r²SCAN run on Mg2BeN2 [I4/mmm], (110) surface finished: surface formation energy = 0.81 J/m²
r2SCAN+rVV10 run on La5PdSe4 [I4/mmm] finished: ε″ (interband, 3 eV) = 4.1, ε″ (interband, 5 eV) = 7.4
r²SCAN run on YBiMg₂O₆ [R3] finished: Y phonon band center = 185 1/cm, Bi phonon band center = 160 1/cm, Mg phonon band center = 320 1/cm, O phonon band center = 419 1/cm
r²SCAN run on Ti₃TaRh [C2/m] finished: resistivity × MFP, worst axis = 24.2 ×10⁻¹⁶ Ω m²
r²SCAN run on Ti₂Si [I4/mcm] finished: λ_ep = 0.23, percentage of the electron-phonon coupling constant λ from the three lowest branches = 23 %, SC transition temperature (Tc) = 0.00 K, T_c (anisotropic) = 0.00 K, phonon-enhanced Sommerfeld coefficient = 3.7 mJ/(K² mol of formula units), spin-summed Fermi-level DOS = 0.42 per eV per atom
r2SCAN+rVV10 run on C₁₄H₇N₄O₁₂Rb [P1̄] finished: dE_g/dP = -8.4 meV/GPa, calculated change in band gap per unit volumetric strain = 0.12 eV, calculated dE_g^dir/d ln V = 0.17 eV, bulk modulus (K) = 13.8 GPa
r2SCAN+rVV10 run on CuFe₂SnC₂O₄F₁₂(021) slab [C2/c] (remark: may be polar) finished: surface formation energy = 0.55 J/m²
r²SCAN run on amorphous Hf47Ta37W16 oxide (remark: a learned potential made the glass) finished: ε(0) = 16.754
r²SCAN run on Pd₂TiSi [Cmcm] finished: ε″ (interband, 3 eV) = 16, ε″ (interband, 5 eV) = 7.0
r²SCAN run on α-Sr3(PO4)2 [R-3m] finished: conduction-band Fröhlich electron–phonon coupling constant = 3.44, polaron binding energy E_pol (electron) = 159 meV, conduction-band polaron mass = 0.98 m₀, Frohlich coupling strength for holes = 8.59, mean energy of the longitudinal polar phonons = 44 meV
r2SCAN+rVV10 run on trigonal Ag₂BaS₂(0001)/hexagonal Na₃P(0001) junction finished: work per unit area to separate the interface into two free surfaces = 1.22 J/m², shortest interatomic distance across the interface = 2.48 Å, potential step due to the interface dipole = 2.06 eV
PET-MAD-S 1.6 (machine-learned potential) run on Cs₄CdZnPb₂ [C2/m], Al dopant on a Zn site (AlZn), 1 in every 4 substituted finished: energy of substitution = 0.30 eV
r²SCAN run on PaNp2O6 [Immm], 237Np Mössbauer spectrum finished: chemical isomer shift of neptunium with respect to NpAl₂ = 11 mm/s
PET-OMat-S (machine-learned potential) run on K₃NaAg₂SbBi [P1] finished: bulk modulus B = 16 GPa
HSE run on Sr4VMoO8 [C2/m] finished: calculated smallest direct band-gap energy E_g,dir = 1.80 eV
dielectric-dependent PBE0 run on a-Ca₀.₇Ta₀.₃O₁.₄₅/GaN (remark: a learned potential made the glass) finished: calculated electronic band gap of the insulating layer = 5.932 eV